Computed values

With r²SCAN+rVV10, we obtain for rhombohedral LaNaSe2 [R-3m] a cell volume V (hexagonal axes) of 336.4 Å³ and a number of formula units Z of 3.

Calculations on cubic CdMgLi2 [Fm-3m] with r2SCAN meta-GGA yield a cell volume V (16 atoms) of 295.5 Å³ and a volume per atom of 18.47 Å³.